{"compound": "Ta2MoSi6", "space_group": "#21", "method": "r²SCAN", "unscreened Drude plasma energy [eV]": 2.77, "minimum unscreened ħω_p over polarizations [eV]": 2.09, "position of the lowest plasmon resonance [eV]": 21.24, "fraction of incident sunlight absorbed by an opaque specimen [%]": 51, "visible light transmission (VLT) through a 10 nm film [%]": 18, "hyperbolic spectral bandwidth Δ(ħω) [eV]": 0.00}
{"compound": "CoBO3", "space_group": "#167", "method": "r2SCAN+U", "B quadrupolar coupling constant CQ (absolute value) [MHz]": 2.75, "highest zero-field quadrupole resonance frequency of the B nuclei [MHz]": 1.38, "EFG Vzz (O) [×10²¹ V/m²]": -11.8, "O-site field-gradient asymmetry parameter": 0.13, "O quadrupolar coupling constant CQ (absolute value) [MHz]": 7.33, "highest zero-field quadrupole resonance frequency of the O nuclei [MHz]": 2.19}
{"compound": "AgCuPu2O8", "space_group": "#2", "method": "r²SCAN", "cell volume per atom [Å^3/atom]": 12.9}
{"compound": "Sc6P2S3O", "space_group": "P-1", "method": "r²SCAN", "density of states within about 0.4 eV of the Fermi energy [states/eV per atom]": 0.388}
{"compound": "LaIrSiN", "space_group": "#129", "method": "r²SCAN", "bulk elastic modulus [GPa]": 175}
{"compound": "Ba2GdUO6", "space_group": "#12", "method": "r2SCAN+U", "formation energy [eV atom⁻¹]": -3.56}
{"compound": "Ca6PdSb2", "space_group": "#189", "method": "r2SCAN+rVV10", "4d orbital population per Pd atom (occupied states)": 9.7, "band center ε_4d − EF of occupied Pd states [eV]": -2.79, "5s orbital population per Sb atom (occupied states)": 1.8, "band center ε_5s − EF of occupied Sb states [eV]": -9.38, "5p orbital population per Sb atom (occupied states)": 5.0, "band center ε_5p − EF of occupied Sb states [eV]": -2.53}
{"compound": "Ca2RhAu3Ge4", "space_group": "#115", "method": "r²SCAN", "imaginary dielectric function ε2 (interband only) at 0.5 eV": 74, "imaginary dielectric function ε2 (interband only) at 0.75 eV": 37, "imaginary dielectric function ε2 (interband only) at 1 eV": 32, "imaginary dielectric function ε2 (interband only) at 1.25 eV": 20, "imaginary dielectric function ε2 (interband only) at 1.5 eV": 16, "imaginary dielectric function ε2 (interband only) at 2 eV": 9.5}